DFT results

According to DFT (PBEsol), cubic Sr₄TeS₃ (No. 221) has an average ε∞ of 5.253, a directionally averaged linear coefficient of thermal expansion (CTE) at 300 K of 15.80 ×10⁻⁶ K⁻¹, a Gruneisen gamma at 300 K of 1.626, a Cp (300 K) of 196.32 J/(mol K), an entropy S at T = 298.15 K of 306.16 J/(mol K) and an isotropically averaged refractive index n(λ → ∞) of 2.292.
At the DFT (PBEsol) level, cubic SrCa₃Te₄ (No. 221) shows an average ε∞ of 6.776, a directionally averaged linear coefficient of thermal expansion (CTE) at 300 K of 15.79 ×10⁻⁶ K⁻¹, a Gruneisen gamma at 300 K of 1.498, a Cp (300 K) of 198.00 J/(mol K), an entropy S at T = 298.15 K of 336.48 J/(mol K) and an isotropically averaged refractive index n(λ → ∞) of 2.603.